Li6AsS5I (Cc) was studied in r2SCAN meta-GGA, where its C11 equals 47.7 GPa, its C12 equals 17.0 GPa, its C13 equals 17.5 GPa, its C22 equals 50.2 GPa, its C23 equals 15.4 GPa and its C33 equals 50.5 GPa.

Lu₅Si₃ (P6₃/mcm, No. 193) was studied in HSE06+D3, where its heat of formation equals -0.84 eV per atom.

Within PET-OMat-S (machine-learned potential), InB6As7 (R3) is found to have a volume of 15.7 Å3/atom.

Sc₂MgZrRh₄ (R3̄m, No. 166) was studied in r2SCAN meta-GGA, where its bandwidth of hyperbolic dispersion equals 0.00 eV and its ⟨ε2^inter⟩ (800–2500 nm) equals 42.

Within r2SCAN meta-GGA, spurrite Ca₅Si₂O₈(CO₃) is found to have an E(VB) − E(VB−1) of 0.00 eV.

Positive charge carriers (holes) in Bi₃O₄Cl (C2/c, No. 15) was studied in r²SCAN+SOC, where its Seebeck coefficient at 600 K and a carrier concentration of 1e+18 cm⁻³ equals 748 μV K⁻¹, its Seebeck coefficient at 600 K and a carrier concentration of 1e+19 cm⁻³ equals 549 μV K⁻¹, its Seebeck coefficient at 600 K and a carrier concentration of 1e+20 cm⁻³ equals 351 μV K⁻¹ and its Seebeck coefficient at 600 K and a carrier concentration of 1e+21 cm⁻³ equals 152 μV K⁻¹.

Experimentally, undoped LiInS2 (Pna21) has a band gap of 3.59 eV (298 K). Within r2SCAN meta-GGA, neutral V_S (site 1 of 2) in orthorhombic LiInS₂ (32-atom simulation cell) is found to have a computed largest spacing between adjacent energy levels near the Fermi level of 2.576 eV and a computed energy gap between occupied and unoccupied states of 2.576 eV.

Within r²SCAN with HSE06 band edges, Cu vacancy in Cu2Al2SeS3 (C2) (in the growth that favours it most) is found to have an E_f(q = 0, EF = E_VBM) of 0.87 eV and an E_f(q = -1, EF = E_VBM) of 1.03 eV.